Simulation summary

Sb (space group Pm3̄m) | DFT-PBEsol (remark: doubtful) | unit cell volume: 28.75 Å³ | number of atoms in the cell: 1
CuAsSe₄ (space group C2/m) | rev-vdW-DF2 | volume of the conventional unit cell (Z = 2): 241.5 Å³
SnPbS₂ (space group R3̄m) | DFT-PBE | unit cell volume (hexagonal axes, 12 atoms): 317.0 Å³ | volume per atom: 26.41 Å³
Ca₂AsI (space group P3m1) | DFT-r2SCAN | cell volume V: 138.2 Å³ | number of atoms in the cell: 4
TlMgO₆Br (space group P3̄1m) | DFT-r2SCAN | unit-cell volume (Z = 2): 228.4 Å³ | volume per atom: 12.69 Å³
GaHf₃O (space group Cmcm) | SevenNet-l3i5 (machine-learned potential) | conventional cell volume: 335.5 Å³ | number of atoms in the cell: 20
Ga₂RuCo (space group Fm3̄m) | DFT-r2SCAN | unit cell volume (Z = 4): 203.0 Å³
CoPt₄Mo₃ (space group Cmm2) | DFT-r2SCAN | cell volume V (Z = 2): 236.3 Å³